Formula  Symmetry  System  Functional  WF [eV]
Pd-Pt-Au-Bi compound Pd4Pt2Au3Bi  I4/mmm, #139  (116) facet  r²SCAN+rVV10  4.91
Zr2AsN  -  (110)-oriented slab, thickness ≈ 8 Å, indexed as {100} in the underlying cubic cell, P substituted for the outermost As  AM05  3.16